{"compound": "Ge2SSe", "space_group": "Pmc21, orthorhombic", "method": "rev-vdW-DF2", "direction-averaged hole mass mh (harmonic mean) [mₑ]": 0.429}
{"compound": "NaBrCl2", "space_group": "P63/mmc, hexagonal", "method": "DFT-LDA", "direction-averaged hole mass mh (harmonic mean) [mₑ]": 1.936}
{"compound": "CaSiCl6", "space_group": "Fm-3m", "method": "HSE", "remark": "doubtful", "direction-averaged hole mass mh (harmonic mean) [mₑ]": 1.702}
{"compound": "Ba4AsBiO", "space_group": "I4mm, tetragonal", "method": "r²SCAN+D3(BJ)-ATM", "direction-averaged hole mass mh (harmonic mean) [mₑ]": 0.299}
{"compound": "Ca2BiSbO6", "space_group": "R-3", "method": "WC", "remark": "doubtful", "direction-averaged hole mass mh (harmonic mean) [mₑ]": 1.745}
{"compound": "Fr2Ga2Bi2O", "space_group": "C2/m, monoclinic", "method": "r²SCAN", "remark": "doubtful: the gap is so narrow that the bands may be inverted", "direction-averaged hole mass mh (harmonic mean) [mₑ]": 0.941}
{"compound": "Ca2AsCl", "space_group": "P4/mmm, tetragonal", "method": "rSCAN", "direction-averaged hole mass mh (harmonic mean) [mₑ]": 0.191}
{"compound": "NaBaAgTiS4", "space_group": "I-4, tetragonal", "method": "SCAN+rVV10", "direction-averaged hole mass mh (harmonic mean) [mₑ]": 0.744}
{"compound": "PbSn4O9", "space_group": "C2, monoclinic", "method": "GGA-PBEsol", "direction-averaged hole mass mh (harmonic mean) [mₑ]": 1.847}
{"compound": "GaNbO4", "space_group": "Pnc2, orthorhombic", "method": "GGA-PBEsol", "remark": "doubtful", "direction-averaged hole mass mh (harmonic mean) [mₑ]": 2.072}
{"compound": "Ca2Sn2TeSeO12", "space_group": "C2, monoclinic", "method": "GGA-PBEsol", "remark": "doubtful", "direction-averaged hole mass mh (harmonic mean) [mₑ]": 4.563}
{"compound": "BaSnS2", "space_group": "Pm, monoclinic", "method": "r²SCAN", "direction-averaged hole mass mh (harmonic mean) [mₑ]": 0.382}